r2SCAN+U predicts that monoclinic CuMgF4 in C2/m has a modulus of rigidity (G) of 40.4 GPa and an elastic modulus of 107 GPa.
r²SCAN predicts that tetragonal Hf2Ni2AlSb in I-42d has a modulus of rigidity (G) of 88 GPa and an elastic modulus of 217 GPa.
r²SCAN gives GaAlO3 in R3c a modulus of rigidity (G) of 132 GPa and an elastic modulus of 336 GPa.
r²SCAN gives orthorhombic LiAl(CN2)2 in Pbcn a modulus of rigidity (G) of 48.0 GPa, an elastic modulus of 125 GPa, a Poisson ratio of 0.30, a density ρ of 2.39 g cm⁻³, an incompressibility K of 89.3 GPa and a universal anisotropy index A^U of 3.4.